DFT results

We ran r2SCAN+rVV10 on C10H10Ag3N3O12S2 (space group Pc) and found that its electrons per atom (filled shells, Ag 4d) is 9.9, its band centre from the valence band top (filled shells, Ag 4d) is -1.42 eV, its electrons per atom (filled shells, C 2p) is 2.6, its band centre from the valence band top (filled shells, C 2p) is -5.56 eV, its electrons per atom (filled shells, O 2p) is 4.7 and its band centre from the valence band top (filled shells, O 2p) is -4.14 eV. When Hf2O6Ti (space group P2_1/c) is calculated with r2SCAN (remark: without LO-TO splitting), the highest zone-center phonon frequency is 832 cm⁻¹. We ran r2SCAN+rVV10 on Po3Sc2 (space group C2/m) and found that its electrons per atom (filled shells, Sc 3d) is 1.7, its band centre from the Fermi level (filled shells, Sc 3d) is -2.50 eV, its electrons per atom (filled shells, Po 6p) is 4.6 and its band centre from the Fermi level (filled shells, Po 6p) is -2.73 eV. When Mo2S2Se2Te2W (space group P3m1) is calculated with r2SCAN+rVV10, the states at Fermi level with spin-orbit coupling is 0.04 per eV per atom. When In9Ir4Mg11 (space group Cmmm) is calculated with r2SCAN, the calculated band gap is 0.00 eV. When electrons in the conduction band of BCsF4 (space group Pnma) is calculated with r2SCAN with spin–orbit coupling, the Seebeck coefficient at 600 K (doping 1e+18 per cm³) is -506 μV/K, the Seebeck coefficient at 600 K (doping 1e+19 per cm³) is -310 μV/K and the Seebeck coefficient at 600 K (doping 1e+20 per cm³) is -133 μV/K. We ran r2SCAN+rVV10 on BiSbOSe2 (space group P4/nmm) and found that its layer thickness between outermost nuclei is 11.27 Å, its layer strain when freed is -0.2 %, its layer spacing in the crystal is 14.32 Å and its shortest contact between layers is 3.48 Å. We ran HSE12s on Mn5Al6 (space group Immm) (remark: doubtful: it relaxed to a cell whose proportions differ from the given one's by over 8%) and found that its calculated band gap is 0.00 eV. We ran vdW-DF2 on KSe2Y (space group C2/m) and found that its calculated band gap is 2.07 eV. When (H3O)CdCl3 (space group Pnma) is calculated with r2SCAN+rVV10, the field gradient Vzz (Cd) is 3.99 ×10²¹ V/m², the field gradient's asymmetry (Cd) is 0.87, the field gradient Vzz (O) is -12.5 ×10²¹ V/m², the field gradient's asymmetry (O) is 0.13, the quadrupole coupling size (O) is 7.75 MHz and the highest NQR line (O) is 2.32 MHz. When SnGeSTe (space group R3m) is calculated with PBEsol, the formation energy is -0.26 eV per atom. When Ni2ScZn4 (space group I4/mmm) is calculated with r2SCAN, the unscreened plasma energy of free electrons is 4.32 eV, the least unscreened plasma energy over polarisations is 3.70 eV, the lowest plasmon is 13.71 eV, the plasmonic quality −ε1/ε2 at 633 nm is 0.18, the sunlight absorbed by an opaque piece is 41 % and the daylight through a 10 nm film is 28 %.